Simulation summary

r2SCAN run on W2MoMn5B2 (P4/mbm) finished: nearest neighbours (Mn–B) = 2.12 Å, nearest neighbours (Mo–Mn) = 2.50 Å, nearest neighbours (W–B) = 2.52 Å
r2SCAN run on Co3Zn (P4/mmm) finished: nearest neighbours (Co–Co) = 2.46 Å, nearest neighbours (Zn–Zn) = 2.55 Å
r2SCAN run on Hf3Pd4Al (P4/mmm) finished: nearest neighbours (Hf–Pd) = 2.73 Å, nearest neighbours (Pd–Al) = 2.73 Å
r2SCAN run on MgNiAl (Imma) finished: nearest neighbours (Ni–Al) = 2.47 Å, nearest neighbours (Mg–Ni) = 2.75 Å